Simulation summary

| compound | space group | method | resistivity times mean free path along worst axis [×10⁻¹⁶ Ω m²] |
|---|---|---|---|
| Zr2Pd3Au4 | C2/m | r²SCAN | 27.0 |
| Y8Sb3Te4S | R-3m | r²SCAN+rVV10 | 32.7 |